Simulation summary

Calculations on CuLa2NiO6 (C2/m, #12) with r2SCAN+U yield a cell volume V (20 atoms) of 228.2 Å³ and a volume per atom of 11.41 Å³.

With HSE06, we obtain for BaCoLa2 (R-3m, #166) a conventional cell volume (hexagonal axes, 12 atoms) of 457.7 Å³ and a volume per atom of 38.14 Å³.

Calculations on AgSe3Ta (Cmcm, #63) with r2SCAN yield a unit cell volume (20 atoms) of 427.4 Å³.

With r2SCAN+rVV10, we obtain for O4SiZn2 (I-42d, #122) a cell volume V of 314.2 Å³ and a number of atoms in the cell of 28.

With PET-OMAD-S (machine-learned potential), we obtain for AlGaNP (P3m1, #156) a cell volume of 120.8 Å³, a number of formula units Z of 2 and a volume per atom of 15.10 Å³.

With HSE06, we obtain for SSc2Se (P63/mmc, #194) a volume of the unit cell of 149.3 Å³, a number of formula units Z of 2 and a volume per atom of 18.66 Å³.

With r2SCAN+rVV10, we obtain for S5Sn3Te (P31m, #157) a cell volume V (Z = 1) of 224.8 Å³.

Calculations on CdMg3Se4 (R-3m, #166) with LDA yield a unit cell volume (hexagonal axes) of 496.1 Å³, a number of formula units Z of 3 and a volume per atom of 20.67 Å³.

Calculations on N7Nb3Zr4 (C2/m, #12) with r2SCAN yield a unit-cell volume (Z = 2) of 324.0 Å³ and a volume per atom of 11.57 Å³.

With BEEF-vdW, we obtain for SrAg2TeS (Cmcm) a volume of the conventional unit cell (Z = 4) of 546.1 Å³.

With LAK, we obtain for NaNbSe2 (P63/mmc, #194) a unit cell volume of 168.7 Å³ and a number of formula units Z of 2.

Calculations on Co7NiTa4 (C2/m, #12) with revPBE (remark: doubtful) yield a conventional cell volume of 310.9 Å³ and a number of atoms in the cell of 24.

With r2SCAN+rVV10, we obtain for Cs2WSe4 (Pnma) a volume of the conventional unit cell of 1011 Å³ and a number of atoms in the cell of 28.

With PET-OMat-S (machine-learned potential), we obtain for chalcopyrite CuGaSe2 a cell volume of 361.9 Å³, a number of formula units Z of 4 and a volume per atom of 22.62 Å³.

Calculations on AlLaSeTe (Pm, #6) with PET-MAD-S 1.6 (machine-learned potential) yield a volume of the conventional unit cell of 335.0 Å³ and a number of formula units Z of 3.

Calculations on AsNiP (P21, #4) with r2SCAN yield a unit cell volume (18 atoms) of 265.1 Å³.

With r2SCAN+rVV10, we obtain for 1T-PdSe2 a unit cell volume (Z = 1) of 59.64 Å³.

Calculations on AlGaLa2Se6 (P4/mmm, #123) with MACE-MPA-0 (machine-learned potential) yield a volume of the conventional unit cell of 241.6 Å³ and a number of atoms in the cell of 10.

With r2SCAN, we obtain for CaN2Ti (P63/mmc, #194) a unit cell volume (Z = 2) of 91.76 Å³.

With r2SCAN+U, we obtain for Nb2O4Ti (P-1, #2) a conventional cell volume (21 atoms) of 254.9 Å³.

Calculations on NaNi3O6 (C2/m, #12) with r2SCAN yield a volume of the unit cell of 231.8 Å³ and a number of atoms in the cell of 20.

Calculations on pyrite-type CdO2 with LDA yield a cell volume V (Z = 4) of 144.7 Å³.

With r2SCAN, we obtain for SbTi8 (I4/mmm, #139) a unit cell volume (Z = 2) of 317.0 Å³.

With r2SCAN+rVV10, we obtain for Mg2PBr (R3m) a unit-cell volume (hexagonal axes, Z = 3) of 321.9 Å³ and a volume per atom of 26.82 Å³.